Simulation summary

KLuOF2 in P4/mmm, No. 123 by DFT (PBE) => theoretical smallest direct gap 2.71 eV
K2ZnSi in Cmcm, No. 63 by hybrid DFT (HSE06) => theoretical smallest direct gap 1.07 eV
NaVO2F2 in P21 by DFT (r2SCAN) (remark: without LO-TO splitting) => ω_max(Γ) 1074 cm⁻¹
RbPbSb in Imm2, No. 44 by HSEsol => theoretical band-gap energy 0.31 eV